With r²SCAN, we obtain for CaIn7Ni5 (Imm2) a ħω_p (intraband, unscreened) of 3.31 eV, a smallest principal value of unscreened ħω_p of 2.96 eV, a lowest plasmon energy of 12.65 eV, a solar absorptance of an opaque sample of 40 %, a visible light transmission (VLT) through a 10 nm film of 26 % and a spectral width of the indefinite-permittivity range of 0.00 eV.
With r²SCAN, we obtain for AlRh4 (I4/m) a ħω_p (intraband, unscreened) of 3.79 eV, a smallest principal value of unscreened ħω_p of 3.58 eV, a plasmonic figure of merit −ε′/ε″ at 633 nm of 0.56, a solar absorptance of an opaque sample of 27 %, a visible light transmission (VLT) through a 10 nm film of 11 % and a spectral width of the indefinite-permittivity range of 0.00 eV.
Calculations on HfRhCu2 (I4/mmm) with r²SCAN yield a ħω_p (intraband, unscreened) of 4.91 eV, a smallest principal value of unscreened ħω_p of 4.15 eV, a lowest plasmon energy of 14.04 eV, a solar absorptance of an opaque sample of 50 %, a visible light transmission (VLT) through a 10 nm film of 19 % and a spectral width of the indefinite-permittivity range of 0.00 eV.
Calculations on BaIrAl9 (P63/mmc) with r²SCAN yield a ħω_p (intraband, unscreened) of 3.60 eV, a lowest plasmon energy of 13.68 eV, a plasmonic figure of merit −ε′/ε″ at 633 nm of 0.10, a solar absorptance of an opaque sample of 36 %, a visible light transmission (VLT) through a 10 nm film of 16 % and a spectral width of the indefinite-permittivity range of 0.00 eV.
Calculations on Ag2PtY (I4/mmm) with r²SCAN yield a ħω_p (intraband, unscreened) of 4.80 eV, a smallest principal value of unscreened ħω_p of 4.43 eV, a lowest plasmon energy of 9.34 eV, a solar absorptance of an opaque sample of 49 %, a visible light transmission (VLT) through a 10 nm film of 25 % and a spectral width of the indefinite-permittivity range of 0.00 eV.
With r²SCAN, we obtain for GeTa2V3 (P63/mmc) a ħω_p (intraband, unscreened) of 3.16 eV, a smallest principal value of unscreened ħω_p of 2.88 eV, a lowest plasmon energy of 9.75 eV, a plasmonic figure of merit −ε′/ε″ at 633 nm of 0.10, a solar absorptance of an opaque sample of 40 % and a visible light transmission (VLT) through a 10 nm film of 19 %.
Calculations on MgSc3 (P63/mmc) with r²SCAN yield a ħω_p (intraband, unscreened) of 2.66 eV, a smallest principal value of unscreened ħω_p of 2.30 eV, a lowest plasmon energy of 12.27 eV, a solar absorptance of an opaque sample of 44 %, a visible light transmission (VLT) through a 10 nm film of 29 % and a spectral width of the indefinite-permittivity range of 0.00 eV.
With r²SCAN+U, we obtain for Ag2CrO2 (P-3m1) a ħω_p (intraband, unscreened) of 3.88 eV, a smallest principal value of unscreened ħω_p of 2.20 eV, a lowest plasmon energy of 2.23 eV, a width of the transparent region above the plasmon frequency of 0.00 eV, a solar absorptance of an opaque sample of 55 % and a visible light transmission (VLT) through a 10 nm film of 81 %.
With r²SCAN, we obtain for La5NS4 (R-3m) a ħω_p (intraband, unscreened) of 4.53 eV, a smallest principal value of unscreened ħω_p of 4.36 eV, a lowest plasmon energy of 2.13 eV, a width of the transparent region above the plasmon frequency of 0.00 eV, a plasmonic figure of merit −ε′/ε″ at 633 nm of 0.83 and a solar absorptance of an opaque sample of 43 %.
Calculations on Mg3Pt12Y (P4/mmm) with r²SCAN yield a ħω_p (intraband, unscreened) of 4.89 eV, a smallest principal value of unscreened ħω_p of 4.18 eV, a solar absorptance of an opaque sample of 34 %, a visible light transmission (VLT) through a 10 nm film of 14 %, a spectral width of the indefinite-permittivity range of 0.00 eV and an average interband dielectric loss factor ε″ over the 800–2500 nm band of 35.
Calculations on TaW2Mo (Immm) with r²SCAN yield a ħω_p (intraband, unscreened) of 6.84 eV, a smallest principal value of unscreened ħω_p of 6.70 eV, a lowest plasmon energy of 10.48 eV, a plasmonic figure of merit −ε′/ε″ at 633 nm of 0.05, a solar absorptance of an opaque sample of 37 % and a visible light transmission (VLT) through a 10 nm film of 19 %.
With r²SCAN, we obtain for Au8GaGe2 (P2/m) a ħω_p (intraband, unscreened) of 6.07 eV, a smallest principal value of unscreened ħω_p of 5.85 eV, a lowest plasmon energy of 11.18 eV, a plasmonic figure of merit −ε′/ε″ at 633 nm of 1.1, a solar absorptance of an opaque sample of 26 % and a visible light transmission (VLT) through a 10 nm film of 25 %.